Crystal	Space group	Method	Result
LaTaSbO6	P312	GGA-PBEsol	conventional cell volume (9 atoms) 129.6 Å³; volume per atom 14.40 Å³
germanium disulfide	P4_2/mnm	r²SCAN+D3(BJ)	conventional cell volume (Z = 2) 117.4 Å³
Cd4ZnSe5	Cm	Stillinger-Weber (force field)	conventional cell volume 532.6 Å³; number of formula units Z 2
SrPbP	P4/nmm	HSE12s	conventional cell volume (6 atoms) 180.1 Å³; volume per atom 30.02 Å³